Calculated properties

According to r²SCAN, IrHf₆Te₂ (P6̄2m, no. 189) has a rigidity modulus of 64.1 GPa, a Young's modulus of 166 GPa, a Poisson's ratio of 0.30, a D_calc of 13.3 g cm⁻³, a bulk modulus (K) of 136 GPa and a universal anisotropy of 0.15.
At the r²SCAN level, TlSH (Cmcm, no. 63) shows a 6s-projected electron count per Tl site in the occupied bands of 1.9, an occupied Tl 6s band center relative to the valence band maximum of -5.00 eV, a 6p-projected electron count per Tl site in the occupied bands of 0.9, a 1s-projected electron count per H site in the occupied bands of 0.5, an occupied H 1s band center relative to the valence band maximum of -5.59 eV and a 3p-projected electron count per S site in the occupied bands of 4.6.